Computed values

[r²SCAN+rVV10] P2S7 (space group P-1), for T = 300 K: κ_L = 1.3 W/mK, κ_L (isotopically pure) = 1.3 W/mK, κ_lat (grain size 100 nm) = 1.1 W/mK, lattice thermal diffusivity (D_lat) = 0.87 mm²/s, constant-volume volumetric heat capacity ρc_v = 1.45 MJ/(m³ K), heat-capacity-weighted relative anharmonic linewidth (% of phonon frequency) = 1.7
[r2SCAN] AlPSZn (space group R3m), for T = 300 K: κ_L = 22 W/mK, κ_L (isotopically pure) = 22 W/mK, κ_lat (grain size 100 nm) = 9.6 W/mK, lattice thermal diffusivity (D_lat) = 12 mm²/s, constant-volume volumetric heat capacity ρc_v = 1.78 MJ/(m³ K), heat-capacity-weighted relative anharmonic linewidth (% of phonon frequency) = 0.85
[r2SCAN] Ba2CuTeO6 (space group I4/mmm), at 600 K: κ_L = 1.9 W/mK, κ_L (isotopically pure) = 1.9 W/mK, κ_lat (grain size 100 nm) = 1.7 W/mK, lattice thermal diffusivity (D_lat) = 0.67 mm²/s, constant-volume volumetric heat capacity ρc_v = 2.88 MJ/(m³ K), heat-capacity-weighted relative anharmonic linewidth (% of phonon frequency) = 7.3
[r²SCAN+rVV10] AgCu2Se4Ta (space group P-42m), for T = 600 K: κ_L = 1.7 W/mK, κ_L (isotopically pure) = 1.8 W/mK, κ_lat (grain size 100 nm) = 1.1 W/mK, lattice thermal diffusivity (D_lat) = 1.0 mm²/s, constant-volume volumetric heat capacity ρc_v = 1.69 MJ/(m³ K), heat-capacity-weighted relative anharmonic linewidth (% of phonon frequency) = 4.8
[r2SCAN] Al2CoCr3S8 (space group R3m), for T = 600 K: lattice contribution to the thermal conductivity parallel to a = 6.3 W/mK, b-axis lattice thermal conductivity = 6.3 W/mK, lattice thermal conductivity along the c axis = 5.2 W/mK
[r2SCAN] Al2(SeO3)3 (space group P63/m), at 600 K: κ_L = 2.9 W/mK, κ_L (isotopically pure) = 2.9 W/mK, κ_lat (grain size 100 nm) = 2.3 W/mK, lattice thermal diffusivity (D_lat) = 1.0 mm²/s, constant-volume volumetric heat capacity ρc_v = 2.82 MJ/(m³ K), heat-capacity-weighted relative anharmonic linewidth (% of phonon frequency) = 4.6
[r2SCAN] NaInO2 (space group R-3m), at 300 K: κ_L = 11 W/mK, κ_L (isotopically pure) = 11 W/mK, κ_lat (grain size 100 nm) = 7.8 W/mK, lattice thermal diffusivity (D_lat) = 4.0 mm²/s, constant-volume volumetric heat capacity ρc_v = 2.79 MJ/(m³ K), heat-capacity-weighted relative anharmonic linewidth (% of phonon frequency) = 2.4
[r2SCAN] FeH6MgRb2 (space group P-3m1), for T = 300 K: κ_L = 7.7 W/mK, κ_L (isotopically pure) = 8.8 W/mK, κ_lat (grain size 100 nm) = 5.9 W/mK, lattice thermal diffusivity (D_lat) = 5.3 mm²/s, constant-volume volumetric heat capacity ρc_v = 1.45 MJ/(m³ K)
[r2SCAN] La6MnGe2S14 (space group P3), at 300 K: lattice contribution to the thermal conductivity parallel to a = 1.7 W/mK, b-axis lattice thermal conductivity = 1.7 W/mK, lattice thermal conductivity along the c axis = 2.2 W/mK
[r2SCAN] Al2S14SiY6 (space group P3), for T = 600 K: κ_L = 1.0 W/mK, κ_L (isotopically pure) = 1.0 W/mK, κ_lat (grain size 100 nm) = 0.90 W/mK, lattice thermal diffusivity (D_lat) = 0.54 mm²/s, constant-volume volumetric heat capacity ρc_v = 1.91 MJ/(m³ K), heat-capacity-weighted relative anharmonic linewidth (% of phonon frequency) = 5.1
[r²SCAN+rVV10] ordered MoSe1.5S0.5 (space group P-6m2), for T = 600 K: κ_L = 20 W/mK, κ_L (isotopically pure) = 21 W/mK, κ_lat (grain size 100 nm) = 11 W/mK, lattice thermal diffusivity (D_lat) = 9.9 mm²/s, constant-volume volumetric heat capacity ρc_v = 2.02 MJ/(m³ K), heat-capacity-weighted relative anharmonic linewidth (% of phonon frequency) = 0.60
[r²SCAN+rVV10] MgAl2Te4 (space group I-42m), at 300 K: lattice contribution to the thermal conductivity parallel to a = 9.2 W/mK, b-axis lattice thermal conductivity = 9.2 W/mK, lattice thermal conductivity along the c axis = 3.9 W/mK
[r²SCAN+U] FLiNiO4S (space group P-1), for T = 300 K: lattice contribution to the thermal conductivity parallel to a = 3.0 W/mK, b-axis lattice thermal conductivity = 3.5 W/mK, lattice thermal conductivity along the c axis = 3.0 W/mK
[r²SCAN+rVV10] gray Se, for T = 600 K: κ_L = 1.1 W/mK, κ_L (isotopically pure) = 1.1 W/mK, κ_lat (grain size 100 nm) = 0.98 W/mK, lattice thermal diffusivity (D_lat) = 0.73 mm²/s, constant-volume volumetric heat capacity ρc_v = 1.53 MJ/(m³ K), heat-capacity-weighted relative anharmonic linewidth (% of phonon frequency) = 6.0
[r²SCAN+U] Cr2O8SnTe (space group Cmmm), for T = 600 K: lattice contribution to the thermal conductivity parallel to a = 14 W/mK, b-axis lattice thermal conductivity = 11 W/mK, lattice thermal conductivity along the c axis = 20 W/mK
[r2SCAN] Ca2LaNbO6 (space group R3), at 600 K: lattice contribution to the thermal conductivity parallel to a = 2.1 W/mK, b-axis lattice thermal conductivity = 2.1 W/mK, lattice thermal conductivity along the c axis = 1.7 W/mK